Calculated properties

formula & symmetry & method & result \\
\hline
monoclinic SrZn$_{2}$PbTeSe$_{3}$ & No. 6 & vdW-DF3-opt1 & cell volume (8 atoms) 224.9 Å³ \\
tetragonal TaTiMoPd & No. 99 & GGA-PBEsol & cell volume (4 atoms) 63.22 Å³ \\